| Formula | Symmetry | System | Theory | Remark | Result |
|---|---|---|---|---|---|
| SrLaAuO<sub>3</sub> | #63 | hole transport | r²SCAN+SOC | - | thermoelectric power at 300 K and a carrier density of 1e+18 cm⁻³ 659 uV/K; thermoelectric power at 300 K and a carrier density of 1e+19 cm⁻³ 461 uV/K; thermoelectric power at 300 K and a carrier density of 1e+20 cm⁻³ 270 uV/K; thermoelectric power at 300 K and a carrier density of 1e+21 cm⁻³ 110 uV/K |
| half-Heusler HfRhSb | #216 | n-type conduction | HSE06+SOC | - | thermoelectric power at 300 K and a carrier density of 1e+18 cm⁻³ -640 uV/K; thermoelectric power at 300 K and a carrier density of 1e+19 cm⁻³ -442 uV/K; thermoelectric power at 300 K and a carrier density of 1e+20 cm⁻³ -247 uV/K; thermoelectric power at 300 K and a carrier density of 1e+21 cm⁻³ -85 uV/K |
| C<sub>4</sub>H<sub>6</sub>ClLiN<sub>2</sub> | #29 | n-type conduction | r²SCAN+SOC | The electrons are so heavy that they may hop rather than move in bands, which the calculation assumes | thermoelectric power at 300 K and a carrier density of 1e+18 cm⁻³ -639 uV/K; thermoelectric power at 300 K and a carrier density of 1e+19 cm⁻³ -441 uV/K; thermoelectric power at 300 K and a carrier density of 1e+20 cm⁻³ -248 uV/K; thermoelectric power at 300 K and a carrier density of 1e+21 cm⁻³ -93 uV/K |
| Pb<sub>2</sub>TeO<sub>5</sub> | #15 | hole transport | r²SCAN+SOC | - | thermoelectric power at 300 K and a carrier density of 1e+18 cm⁻³ 652 uV/K; thermoelectric power at 300 K and a carrier density of 1e+19 cm⁻³ 454 uV/K; thermoelectric power at 300 K and a carrier density of 1e+20 cm⁻³ 261 uV/K; thermoelectric power at 300 K and a carrier density of 1e+21 cm⁻³ 106 uV/K |
| MgAl4O7 | C2/c | electrons | HSE06+SOC | - | thermoelectric power at 300 K and a carrier density of 1e+18 cm⁻³ -378 uV/K; thermoelectric power at 300 K and a carrier density of 1e+19 cm⁻³ -190 uV/K; thermoelectric power at 300 K and a carrier density of 1e+20 cm⁻³ -57 uV/K |
| pharmacolite (CaHAsO<sub>4</sub>·2H<sub>2</sub>O) | - | n-type conduction | HSE06+SOC | - | thermoelectric power at 300 K and a carrier density of 1e+18 cm⁻³ -408 uV/K; thermoelectric power at 300 K and a carrier density of 1e+19 cm⁻³ -217 uV/K; thermoelectric power at 300 K and a carrier density of 1e+20 cm⁻³ -70 uV/K |
| sodium orthoantimonate | #13 | hole transport | r²SCAN+SOC | The holes are so heavy that they may hop rather than move in bands, which the calculation assumes | thermoelectric power at 300 K and a carrier density of 1e+18 cm⁻³ 820 uV/K; thermoelectric power at 300 K and a carrier density of 1e+19 cm⁻³ 622 uV/K; thermoelectric power at 300 K and a carrier density of 1e+20 cm⁻³ 423 uV/K; thermoelectric power at 300 K and a carrier density of 1e+21 cm⁻³ 224 uV/K |
| lanthanum oxyselenide | #164 | n-type conduction | HSE06+SOC | - | thermoelectric power at 300 K and a carrier density of 1e+18 cm⁻³ -521 uV/K; thermoelectric power at 300 K and a carrier density of 1e+19 cm⁻³ -325 uV/K; thermoelectric power at 300 K and a carrier density of 1e+20 cm⁻³ -148 uV/K; thermoelectric power at 300 K and a carrier density of 1e+21 cm⁻³ -59 uV/K |
| Cs<sub>7</sub>Au<sub>5</sub>O<sub>2</sub> | #71 | hole transport | HSE06+SOC | - | thermoelectric power at 300 K and a carrier density of 1e+18 cm⁻³ 628 uV/K; thermoelectric power at 300 K and a carrier density of 1e+19 cm⁻³ 430 uV/K; thermoelectric power at 300 K and a carrier density of 1e+20 cm⁻³ 232 uV/K; thermoelectric power at 300 K and a carrier density of 1e+21 cm⁻³ 35 uV/K |
| RbVO<sub>2</sub>(IO<sub>3</sub>)<sub>2</sub> | #2 | hole transport | r²SCAN+SOC | The holes are so heavy that they may hop rather than move in bands, which the calculation assumes | thermoelectric power at 300 K and a carrier density of 1e+18 cm⁻³ 727 uV/K; thermoelectric power at 300 K and a carrier density of 1e+19 cm⁻³ 528 uV/K; thermoelectric power at 300 K and a carrier density of 1e+20 cm⁻³ 329 uV/K; thermoelectric power at 300 K and a carrier density of 1e+21 cm⁻³ 119 uV/K |
| BiInSe2 | C2/m | electrons | r²SCAN+SOC | The undoped crystal's own electrons and holes change the coefficient by 10 μV/K or more up to 10²⁰ per cm³ at 300 K, up to 10²⁰ at 600 K and up to 10²⁰ at 900 K, and the second set's often at heavier doping and lower temperature too. Those values, of which some even have their sign reversed, hang on the overlap, and on giving electrons and holes the same relaxation time. r2SCAN can close a real gap. HSE06 gives these bands no gap | thermoelectric power at 300 K and a carrier density of 1e+18 cm⁻³ 21 uV/K; thermoelectric power at 300 K and a carrier density of 1e+19 cm⁻³ 20 uV/K; thermoelectric power at 300 K and a carrier density of 1e+20 cm⁻³ 4 uV/K; thermoelectric power at 300 K and a carrier density of 1e+21 cm⁻³ -18 uV/K |
| ordered Hg<sub>0.75</sub>Cd<sub>0.25</sub>S | #121 | n-type conduction | r²SCAN+SOC | The undoped crystal's own electrons and holes change the coefficient by 10 μV/K or more up to 10¹⁸ per cm³ at 600 K and up to 10¹⁹ at 900 K, and the second set's often at heavier doping and lower temperature too. Those values hang on the gap, and on giving electrons and holes the same relaxation time. r2SCAN usually makes a gap too narrow. HSE06 gives these bands a gap of 0.82 eV | thermoelectric power at 300 K and a carrier density of 1e+18 cm⁻³ -120 uV/K; thermoelectric power at 300 K and a carrier density of 1e+19 cm⁻³ -46 uV/K |
| SrTi<sub>2</sub>O<sub>5</sub> | #63 | hole transport | r²SCAN+SOC | - | thermoelectric power at 300 K and a carrier density of 1e+18 cm⁻³ 635 uV/K; thermoelectric power at 300 K and a carrier density of 1e+19 cm⁻³ 437 uV/K; thermoelectric power at 300 K and a carrier density of 1e+20 cm⁻³ 240 uV/K; thermoelectric power at 300 K and a carrier density of 1e+21 cm⁻³ 63 uV/K |
| AgScV<sub>2</sub>O<sub>7</sub> | #5 | hole transport | HSE06+SOC | - | thermoelectric power at 300 K and a carrier density of 1e+18 cm⁻³ 622 uV/K; thermoelectric power at 300 K and a carrier density of 1e+19 cm⁻³ 424 uV/K; thermoelectric power at 300 K and a carrier density of 1e+20 cm⁻³ 233 uV/K; thermoelectric power at 300 K and a carrier density of 1e+21 cm⁻³ 81 uV/K |
| MgGaAlSe<sub>4</sub> | #82 | n-type conduction | HSE06+SOC | - | thermoelectric power at 300 K and a carrier density of 1e+18 cm⁻³ -304 uV/K; thermoelectric power at 300 K and a carrier density of 1e+19 cm⁻³ -129 uV/K; thermoelectric power at 300 K and a carrier density of 1e+20 cm⁻³ -49 uV/K; thermoelectric power at 300 K and a carrier density of 1e+21 cm⁻³ -42 uV/K |
| SrYAgTe2S | Cmcm | electrons | HSE06+SOC | - | thermoelectric power at 300 K and a carrier density of 1e+18 cm⁻³ -411 uV/K; thermoelectric power at 300 K and a carrier density of 1e+19 cm⁻³ -220 uV/K; thermoelectric power at 300 K and a carrier density of 1e+20 cm⁻³ -75 uV/K; thermoelectric power at 300 K and a carrier density of 1e+21 cm⁻³ -25 uV/K |